Formula, Space group, System, Theory, Computed energy gap at the surface [eV]
(010)-oriented YAl3N4 surface, Cm, "outermost layer YAl3N4, subsurface YAl3N4", r2SCAN meta-GGA, 2.27